Q: What does r2SCAN+rVV10 give for Tl3Sr2UTe6 (C2/m)?
A: The volume of the unit cell (Z = 2) is 877.2 Å³.

Q: What does DFT-LDA give for CuAuNiSn2 (P3m1)?
A: The volume of the unit cell is 84.11 Å³, the number of atoms in the cell is 5 and the volume per atom is 16.82 Å³.

Task: estimate the r2SCAN meta-GGA result for KV3O7 (C2/m).
Answer: volume of the unit cell (44 atoms) 566.7 Å³

Task: estimate the r2SCAN meta-GGA result for Rb2NaCaF6 (Fm-3m).
Answer: volume of the unit cell (40 atoms) 692.9 Å³

Task: estimate the HSE06 hybrid DFT result for lead antimonate (C2/m).
Answer: volume of the unit cell 404.6 Å³ and number of atoms in the cell 22

Task: estimate the r2SCAN+U result for Al3VO6 (R3).
Answer: volume of the unit cell (hexagonal axes, 30 atoms) 268.2 Å³

Task: estimate the r2SCAN+rVV10 result for UO2(O2)·4H2O (C2/c).
Answer: volume of the unit cell (Z = 4) 636.5 Å³

Task: estimate the r2SCAN+rVV10 result for RbLi2Bi2SbTe3Se3 (C2/m).
Answer: volume of the unit cell (Z = 4) 1522 Å³

Q: What does DFT (PBEsol) give for Lu4ZrAg5 (P4/mmm)?
A: The volume of the unit cell is 210.8 Å³ and the number of atoms in the cell is 10.

Task: estimate the MACE-MPA-0 (machine-learned potential) result for TiCo3N (Pm-3m).
Answer: volume of the unit cell 52.34 Å³, number of formula units Z 1 and volume per atom 10.47 Å³

Q: What does r2SCAN-L give for Hf3Ge2 (P4/mbm)?
A: The volume of the unit cell (10 atoms) is 188.2 Å³.

Task: estimate the DFT (PBEsol) result for Al5P2As3 (I-4m2).
Answer: volume of the unit cell 438.1 Å³, number of formula units Z 2 and volume per atom 21.91 Å³

Task: estimate the vdW-DF-cx result for Al2SnSe4 (C2).
Answer: volume of the unit cell (14 atoms) 366.9 Å³

Task: estimate the r2SCAN meta-GGA result for Ba4Ti2O7 (C2/m).
Answer: volume of the unit cell (26 atoms) 430.8 Å³ and volume per atom 16.57 Å³

Task: estimate the MACE-MPA-0+D3(BJ) (machine-learned potential) result for MgO (P63mc).
Answer: volume of the unit cell 94.92 Å³ and number of atoms in the cell 8

Q: What does r2SCAN meta-GGA give for ThGeTe (I4/mmm)?
A: The volume of the unit cell (Z = 4) is 329.2 Å³.

Q: What does r2SCAN meta-GGA give for Pb2GeF8 (C2/m)?
A: The volume of the unit cell (Z = 2) is 343.0 Å³ and the volume per atom is 15.59 Å³.

Q: What does r2SCAN meta-GGA give for BaS6 (C2/c)?
A: The volume of the unit cell is 777.7 Å³ and the number of atoms in the cell is 28.

Task: estimate the r2SCAN+rVV10 result for MnUOTe (P4/nmm).
Answer: volume of the unit cell 150.2 Å³, number of atoms in the cell 8 and volume per atom 18.77 Å³

Q: What does r2SCAN meta-GGA give for LiTaRuPb (F-43m)?
A: The volume of the unit cell is 260.0 Å³, the number of atoms in the cell is 16 and the volume per atom is 16.25 Å³.

Task: estimate the DFT (PBEsol) result for W2PtSi5 (P4/mmm).
Answer: volume of the unit cell 111.8 Å³, number of atoms in the cell 8 and volume per atom 13.98 Å³

Task: estimate the DFT (PBE) result for Hf3WAl2C2 (P3m1).
Answer: volume of the unit cell 126.1 Å³ and number of formula units Z 1

Task: estimate the DFT (PBEsol) result for Fe3PtSi4 (R3).
Answer: volume of the unit cell (hexagonal axes) 278.1 Å³ and number of formula units Z 3

Task: estimate the DFT (PBEsol) result for WIrO6 (P4/mmm).
Answer: volume of the unit cell (8 atoms) 107.7 Å³ and volume per atom 13.47 Å³

Task: estimate the PET-MAD-S 1.6 (machine-learned potential) result for Cu6Sn5 (C2/c).
Answer: volume of the unit cell (Z = 4) 777.5 Å³ and volume per atom 17.67 Å³

Task: estimate the PET-OMat-S (machine-learned potential) result for TaW5Ti2 (I4/mmm).
Answer: volume of the unit cell (16 atoms) 261.0 Å³

Q: What does r2SCAN meta-GGA give for CuAgZnGa (F-43m)?
A: The volume of the unit cell is 231.5 Å³, the number of formula units Z is 4 and the volume per atom is 14.47 Å³.

Q: What does PET-OMat-S (machine-learned potential) give for Sc4GaB2N7 (Cm)?
A: The volume of the unit cell (Z = 2) is 327.1 Å³.

Task: estimate the Tersoff (force field) result for GeSi5 (Imm2).
Answer: volume of the unit cell (Z = 2) 245.2 Å³

Q: What does DFT (PBEsol) give for thallium lead iodide (Cmcm)?
A: The volume of the unit cell is 793.1 Å³ and the number of formula units Z is 4.

Task: estimate the DFT (PBE) result for lithium hydrosulfide (Ama2).
Answer: volume of the unit cell 192.1 Å³ and number of formula units Z 4

Task: estimate the HSE06 hybrid DFT result for MgTiO3 (P-1).
Answer: volume of the unit cell 142.2 Å³ and number of atoms in the cell 10